Simulation summary

[r²SCAN+rVV10] Br6CsPuSr [#163]: electron density of states mass = 15 m_e, effective density of conduction states at 300 K = 1.5e+21 per cm³, distance to the next conduction band of its spin = 0.00 eV, distance to the conduction bottom of the other spin = 1.68 eV, hole density of states mass = 21 m_e, effective density of valence states at 300 K = 2.5e+21 per cm³
[r²SCAN] Al2S3 (aluminium sulfide) [#9]: electron density of states mass = 0.47 m_e, effective density of conduction states at 300 K = 8.1e+18 per cm³, distance to the next conduction band = 0.81 eV, hole mass = 3.0 m_e, hole density of states mass = 3.5 m_e, effective density of valence states at 300 K = 1.7e+20 per cm³
[r²SCAN+U] monoclinic WO2 [P21/c]: electron density of states mass = 3.2 m_e, effective density of conduction states at 300 K = 1.5e+20 per cm³, distance to the next conduction band of its spin = 0.50 eV, hole mass = 1.2 m_e, hole density of states mass = 2.2 m_e, effective density of valence states at 300 K = 8.5e+19 per cm³
[r²SCAN] O8ScSi2Ta [#119]: electron density of states mass = 4.5 m_e, effective density of conduction states at 300 K = 2.4e+20 per cm³, distance to the next conduction band = 1.05 eV, hole mass = 2.5 m_e, hole density of states mass = 3.6 m_e, effective density of valence states at 300 K = 1.7e+20 per cm³
[r²SCAN+U] Mn5(HPO4)2(PO4)2·4H2O [#15]: electron density of states mass = 0.30 m_e, effective density of conduction states at 300 K = 4.2e+18 per cm³, distance to the next conduction band of its spin = 0.92 eV, distance to the conduction bottom of the other spin = 0.11 eV, hole mass = 22 m_e, hole density of states mass = 6.4 m_e
[r²SCAN] RbIO3 (rubidium iodate) [#31]: electron density of states mass = 0.60 m_e, effective density of conduction states at 300 K = 1.2e+19 per cm³, distance to the next conduction band = 0.36 eV, hole mass = 0.84 m_e, hole density of states mass = 0.81 m_e, effective density of valence states at 300 K = 1.8e+19 per cm³
[r²SCAN] K2O6Rh2Sn [#12]: electron density of states mass = 4.5 m_e, effective density of conduction states at 300 K = 2.4e+20 per cm³, distance to the next conduction band = 0.47 eV, hole mass = 12 m_e, hole density of states mass = 24 m_e, effective density of valence states at 300 K = 2.9e+21 per cm³
[r²SCAN+rVV10] GeHg2S4 [#121]: electron density of states mass = 0.19 m_e, effective density of conduction states at 300 K = 2.1e+18 per cm³, distance to the next conduction band = 1.85 eV, hole mass = 0.91 m_e, hole density of states mass = 1.6 m_e, effective density of valence states at 300 K = 5.2e+19 per cm³